CuCoP2O7 (space group P1, triclinic) by r2SCAN+U → CBM effective mass 11.00 m_e
K2PbBr4 (space group C2/m, monoclinic) by rev-vdW-DF2 (remark: doubtful: it relaxed to a cell whose proportions differ from the given one's by over 8%) → CBM effective mass 0.57 m_e
Rb2HgTe2 (space group Ibam, orthorhombic) by r2SCAN+rVV10 → CBM effective mass 1.00 m_e
FrInO2 (space group I-42d, tetragonal) by r2SCAN → CBM effective mass 0.30 m_e
NaAg2SbCl8 (space group P-1, triclinic) by r2SCAN+rVV10 → CBM effective mass 2.40 m_e
Ba4SrO5 (space group I4/m) by r2SCAN, without spin-orbit coupling, over all directions → CBM effective mass 0.53 m_e
InSiP (space group R3m) by HSE06 (remark: doubtful) → CBM effective mass 0.20 m_e
SrSnO3 (space group Imma) by PBEsol+D3(BJ) → CBM effective mass 0.35 m_e